Compound & Space group & Theory & Principal component of the electric field gradient at the nitrogen site [×10²¹ V/m²] & Nitrogen electric field gradient (EFG) asymmetry parameter & abs(C$_Q$) for N [MHz] & N NQR frequency ν$_{NQR}$ (highest line) [MHz] & Principal component of the electric field gradient at the bromine site [×10²¹ V/m²] & Bromine electric field gradient (EFG) asymmetry parameter \\
\hline
C9H4BrNS3 & C2/c & r2SCAN+rVV10 & -7.31 & 0.56 & 3.61 & 3.21 & 80.3 & 0.08 \\